Simulation summary

a-Ge–As–Te–Se (42 at.% Ge, 7 at.% As, 29 at.% Te and 22 at.% Se) by r²SCAN+rVV10 (remark: a learned potential made the glass) → density 5.09 g/cm³
TiCr2La2BaO9 in Cmmm by r²SCAN+U and HSE06 → highest polar longitudinal frequency 756 cm-1
intermetallic Ca2Pb in Pnma by r²SCAN shifted to the HSE06 gap → refractive index at long wavelengths 4.00, electronic permittivity 16.0, refractive index at 589 nm 4.05, birefringence at long wavelengths 0.246, birefringence at 589 nm 1.100, onset of direct absorption at 1 per μm 1.10 eV
CaCuP (calcium copper phosphide) in P6_3/mmc, n-type conduction by HSE06+SOC → highest power factor over relaxation time (300 K) 25 ×10¹⁰ W/(m K² s), highest power factor over relaxation time (600 K) 67 ×10¹⁰ W/(m K² s), highest power factor over relaxation time (900 K) 110 ×10¹⁰ W/(m K² s)
Al2O3 (aluminum oxide), oxygen vacancy diffusion, corundum, +2 charge state by CCSD(T) embedded in RPA+ (remark: not checked against measurements) → migration barrier (one hop, over the shortest distance, 2.53 Å) 1.02 eV
MgTiSiO5 in Cc by DFT-r2SCAN → energy above hull 62 meV/atom, cohesive energy 6.26 eV/atom, density 3.37 g/cm³
RbLi2F3 (rubidium lithium fluoride) in I4/mmm by DFT-PBEsol → volume 12 Å³/atom
DyPd5Ge (dysprosium palladium germanide) in P4/mmm by DFT-r2SCAN → volume 17 Å³/atom
Na4CrSbO6 in C2 by DFT-HSE06 → sizes of the largest moments within atomic spheres (Cr) 2.51 μB
Zr3Ni4Ge4 (zirconium nickel germanide) in Immm, (001) surface plane, treated as non-magnetic by DFT-r2SCAN → surface energy 1.8 J/m2
CaAl2O7B2 in R-3c by DFT-r2SCAN → field gradient Vzz (Ca) -2.20 ×10²¹ V/m², field gradient's asymmetry (Ca) 0.00, quadrupole coupling size (Ca) 2.18 MHz, highest NQR line (Ca) 0.466 MHz, field gradient Vzz (Al) -3.12 ×10²¹ V/m², field gradient's asymmetry (Al) 0.00
intermetallic Sc2Al in P6_3/mmc by r²SCAN+rVV10 → formation energy -0.4 eV/atom
C14H11IN2S in P-1 by r²SCAN+rVV10 → electron density of states mass 3.1 m_e, effective density of conduction states at 300 K 1.4e+20 per cm³, distance to the next conduction band 0.35 eV, hole mass 3.2 m_e, hole density of states mass 3.2 m_e, effective density of valence states at 300 K 1.4e+20 per cm³
C9H9F3N2O3S in P2_1 by r²SCAN+rVV10 → formation energy -0.5 eV/atom
intermetallic Y2PdAl6 in P-3m1 by DFT-r2SCAN → unscreened plasma energy of free electrons 3.98 eV, least unscreened plasma energy over polarisations 3.76 eV, lowest plasmon 15.13 eV, plasmonic quality −ε1/ε2 at 633 nm 0.09, sunlight absorbed by an opaque piece 39 %, daylight through a 10 nm film 21 %
Fm-3m KF(100) on I41/a CaMoO4(001) by r²SCAN+rVV10 → work of separation 0.596 J/m², shortest distance across 2.33 Å, interface dipole -2.11 eV
ordered Mg0.5Zn0.5La in P4/mmm, (110) surface plane, d_slab = 8.0 Å by r²SCAN+SOC (remark: doubtful: it includes the strain energy of another functional's geometry) → surface energy 0.8 J/m2
Mg2SiO4 in P-3m1, Al on Si's site, in the growth that favours it most by r²SCAN with HSE06 band edges (remark: further charges may be stable) → formation energy with Fermi level at valence band top (charge 0) 1.80 eV, formation energy with Fermi level at valence band top (charge -1) 3.88 eV
CuAgSb (copper silver antimonide) in F-43m by DFT-r2SCAN → unscreened plasma energy of free electrons 6.89 eV, lowest plasmon 2.01 eV, width of clear window above plasmon 0.00 eV, plasmonic quality −ε1/ε2 at 633 nm 0.71, sunlight absorbed by an opaque piece 33 %, daylight through a 10 nm film 65 %
CsGeSb in P3m1 by r²SCAN+rVV10 → distance to the next valence band 1.12 eV
K3NaCe2O6 (potassium sodium cerium oxide) in C2/m by DFT-r2SCAN → electron density of states mass 15 m_e, effective density of conduction states at 300 K 1.5e+21 per cm³, distance to the next conduction band 0.02 eV, hole mass 7.0 m_e, hole density of states mass 13 m_e, effective density of valence states at 300 K 1.2e+21 per cm³
Cs3TlV2Br9 (cesium thallium vanadium bromide) in C2/m by r²SCAN+U+rVV10 → net magnetic moment 0.0 μB/atom
CrV3Se6 (chromium vanadium selenide) in P-1 by DFT-r2SCAN → electrons per atom (filled shells, Cr 3d) 4.8, band centre from the Fermi level (filled shells, Cr 3d) -2.65 eV, electrons per atom (filled shells, V 3d) 3.7, band centre from the Fermi level (filled shells, V 3d) -1.96 eV, electrons per atom (filled shells, Se 4p) 4.6, band centre from the Fermi level (filled shells, Se 4p) -3.33 eV
Pb2SeO4F2 in C2/c by DFT-HSE06 → calculated widest gap near the Fermi level 4.890 eV, calculated gap between filled and empty levels 4.890 eV